CaN2F2(10-2) slab (C2/m, No. 12), top layer NF, then Ca
functional: r2SCAN+rVV10
specific surface energy: 0.27 J/m^2

thallium tantalum selenide (Tl3TaSe4) (I-43m, No. 217), (100) surface
functional: r2SCAN+rVV10
specific surface energy: 0.30 J/m^2